Computed values

Formula; Symmetry; Case; measured; Method; Remark; Result
layer of In4PAs3 on −1%-strained InAs, starting with the anion plane; -; -; -; our DFT code (r²SCAN); positive if it keeps its carrier in the second material; "valence band offset 0.0986 eV; CBO 0.134 eV"
LiIr(SO4)2; C2/m; -; -; r²SCAN; -; ΔE_f -1.38 eV/atom
Ca2ZnWO6; P21/c; -; -; r²SCAN+rVV10; -; "volumetric mass density 6.12 g/cm³; energy above the lowest-energy combination of other phases 0 meV per atom; E_coh 5.92 eV/atom"
Li2BeGeO4; Pc; -; -; the RPA on the volume (on PBEsol's orbitals); -; volume in the random-phase approximation 9.35 Å³ per atom
Co2MnSe4; Fd-3m; -; -; r²SCAN; -; "volumetric mass density 6.15 g/cm³; energy above the lowest-energy combination of other phases 28 meV per atom; E_coh 3.74 eV/atom"
ZrPtSi; P63mc; -; -; r²SCAN; -; "volumetric mass density 10.12 g/cm³; energy above the lowest-energy combination of other phases 101 meV per atom; E_coh 6.48 eV/atom; DOS at the Fermi level 0.22 per eV per atom"
nickel monoselenide; P4/nmm; atomically thin sheet, thickness of 3 layers; -; PBE+D3(BJ); -; cleaving energy 0.90 J m⁻²
stumpflite (PtSb); -; -; -; GGA-PBEsol; -; "lowest zone-center optical phonon frequency (negative if imaginary) 53.44 cm^-1; phonon-induced electrical resistivity parallel to the basal plane at 300 K 15.62 μΩ·cm; electronic mean free path ℓ at 300 K 6.709 nm"
PtIn2I6; Fm-3m; -; -; r²SCAN+rVV10; -; ΔE_f -0.31 eV/atom
dicesium sulfide; Fm-3m; NSP calculation; -; r²SCAN+rVV10; -; theoretical minimum direct band gap 2.70 eV
HfCoNiSi2; I-4m2; +3.6% (110) biaxial strain; -; GGA-PBEsol; -; lattice strain Δd/d_0 of the (110) planes -2.470 %
V3PN; Cmcm; -; band gap = 0 eV (filled Re3B type, a metal, no gap); r²SCAN+rVV10; -; theoretical VBM–CBM gap 0.00 eV
VB2; P6/mmm; on the lattice of TaB2; -; r²SCAN; -; "directionally averaged resistivity–mean free path product 7.779 10⁻¹⁶ Ω m²; ρ_0λ within the basal plane 8.750 10⁻¹⁶ Ω m²; bulk resistivity × MFP, c direction 6.367 10⁻¹⁶ Ω m²; ν_VRH 0.120; polycrystalline longitudinal sound velocity 8.799 km/s; polycrystalline transverse sound velocity 5.781 km/s"
10^17.75 cm⁻³ Na-doped CdTe from growth at 1000 °C and anion share 0.2; -; -; -; VASP (PBEsol); -; "log10 p (cm^-3) 14.21; log10(compensating charge concentration [cm^-3]) 17.69; solid solubility as log10(atoms/cm³) 20.75; thermodynamic supersaturation -0.683 eV"
CsNa3Cl4; Pm-3m; -; -; LDA; doubtful; hole effective mass (harmonic mean over directions) 0.803 m_0
ZrMn2Fe4Al6; Immm; -; -; r²SCAN; -; "maximum magnetic moment on an individual atom 2.92 μ_B; μ_0M_s 0.82 T; magnitude of the spin polarisation P at the Fermi energy 3 %; ferromagnetic stabilization energy relative to the lowest competing magnetic order 41.4 meV per magnetic atom"